Computed values

| formula | symmetry | system | experiment | theory | result |
|---|---|---|---|---|---|
| Lu₂ReC₂ | Pnma, orthorhombic | - | - | DFT-r2SCAN | volumetric mass density 12.11 g/cm^3; cohesion energy 6.87 eV atom⁻¹; DOS(EF) 0.32 per eV per atom |
| Ba₃BiBO₃ | P6₃/mmc, hexagonal | - | - | DFT-PBE | volumetric mass density 5.50 g/cm^3; ΔE vs. competing phases -36 meV/atom; cohesion energy 5.23 eV atom⁻¹ |
| CuCr₂S₃Cl | R3̄m, rhombohedral | - | - | DFT-r2SCAN | volumetric mass density 3.96 g/cm^3; ΔE vs. competing phases 19 meV/atom; cohesion energy 3.97 eV atom⁻¹ |
| Ta₂Fe₃Ni | P6₃/mmc, hexagonal | - | - | DFT-r2SCAN | volumetric mass density 12.43 g/cm^3; ΔE vs. competing phases 27 meV/atom; cohesion energy 5.88 eV atom⁻¹; DOS(EF) 1.00 per eV per atom |
| YNiF₇ | P312, trigonal | - | - | r²SCAN+U | volumetric mass density 3.63 g/cm^3 |
| potassium azide | P4/mmm, tetragonal | - | KN3 (body-centred tetragonal, I4/mcm): density 2.04 g/cm³ | DFT-r2SCAN | volumetric mass density 1.96 g/cm^3; ΔE vs. competing phases 25 meV/atom; cohesion energy 3.97 eV atom⁻¹ |
| anhydrite (calcium sulphate) | Cmcm, orthorhombic | - | density 3 g/cm³ (anhydrite), cohesive energy 2887.8 kJ/mol (298.15 K, enthalpy of atomisation at 298 K) | DFT-r2SCAN | volumetric mass density 2.97 g/cm^3; ΔE vs. competing phases -255 meV/atom; cohesion energy 5.13 eV atom⁻¹ |
| CaBeSi | P6₃/mmc, hexagonal | - | - | DFT-r2SCAN | volumetric mass density 2.25 g/cm^3; cohesion energy 3.91 eV atom⁻¹; DOS(EF) 0.21 per eV per atom |
| zinc-blende CdTe | F-43m | +2% biaxial strain in the (001) plane | unstrained CdTe (F-43m): density 5.85 g/cm³ (300 K) | DFT-PBEsol | volumetric mass density 5.756 g/cm^3; average nearest-neighbor distance 2.824 Å; minimum first-shell distance around Te 2.824 Å; longest Te–X distance (X = first-shell neighbor) 2.824 Å; relative change in the (001) interplanar spacing -2.746 % |
| TlFe₃Te₃ | P6₃/m, hexagonal | - | - | r²SCAN+rVV10 | volumetric mass density 7.94 g/cm^3; cohesion energy 3.59 eV atom⁻¹ |
| Zn3MnS4 | Pmc21 | - | - | DFT-r2SCAN | volumetric mass density 3.93 g/cm^3; ΔE vs. competing phases 8 meV/atom; cohesion energy 3.44 eV atom⁻¹ |
| K₉(CN₂)₄(N₃) | P1̄, triclinic | - | - | DFT-r2SCAN | volumetric mass density 1.99 g/cm^3; ΔE vs. competing phases 33 meV/atom; cohesion energy 4.28 eV atom⁻¹ |
| ScRu₂Cu₃Zn₄ | P4/mmm, tetragonal | - | - | DFT-r2SCAN | volumetric mass density 8.58 g/cm^3; cohesion energy 3.55 eV atom⁻¹; DOS(EF) 0.60 per eV per atom |
| K₅Bi₄ | C2/m, monoclinic | - | - | r²SCAN+rVV10 | volumetric mass density 4.60 g/cm^3; ΔE vs. competing phases 1 meV/atom; cohesion energy 2.13 eV atom⁻¹; DOS(EF) 0.22 per eV per atom |
| Rb5Fe3Cl12 | Cm | - | - | r²SCAN+U+rVV10 | volumetric mass density 2.91 g/cm^3 |
| Ge2SeI2 | R-3m | - | - | r²SCAN+rVV10 | volumetric mass density 5.37 g/cm^3; ΔE vs. competing phases 46 meV/atom; cohesion energy 2.98 eV atom⁻¹ |
| Cs₂AgBiF₆ | Fm3̄m, cubic | - | - | DFT-r2SCAN | volumetric mass density 5.64 g/cm^3; cohesion energy 3.66 eV atom⁻¹ |
| MnHfO3 | R-3 | - | - | DFT-r2SCAN | volumetric mass density 7.71 g/cm^3; ΔE vs. competing phases 45 meV/atom; cohesion energy 6.61 eV atom⁻¹ |
| Ca₂ZnBi₂ | Pmmn, orthorhombic | - | - | DFT-r2SCAN | volumetric mass density 6.26 g/cm^3; ΔE vs. competing phases 15 meV/atom; cohesion energy 2.82 eV atom⁻¹; DOS(EF) 0.018 per eV per atom |
| lead orthophosphate | C2/c, monoclinic | - | density 7.45 g/cm³ | DFT-r2SCAN | volumetric mass density 6.80 g/cm^3; ΔE vs. competing phases -18 meV/atom; cohesion energy 4.99 eV atom⁻¹ |
| SrGaN | Cmcm, orthorhombic | - | - | DFT-r2SCAN | volumetric mass density 4.87 g/cm^3; ΔE vs. competing phases 24 meV/atom; cohesion energy 3.86 eV atom⁻¹; DOS(EF) 0.17 per eV per atom |
| RbBSe₃ | P2₁/c, monoclinic | - | - | r²SCAN+rVV10 | volumetric mass density 4.19 g/cm^3; ΔE vs. competing phases -9 meV/atom; cohesion energy 3.71 eV atom⁻¹ |
| ZrNbSn | P63/mmc | - | - | DFT-r2SCAN | volumetric mass density 8.17 g/cm^3; cohesion energy 5.45 eV atom⁻¹; DOS(EF) 0.75 per eV per atom |
| YFeO₂ | R3̄m, rhombohedral | - | - | DFT-r2SCAN | volumetric mass density 4.70 g/cm^3; cohesion energy 6.16 eV atom⁻¹ |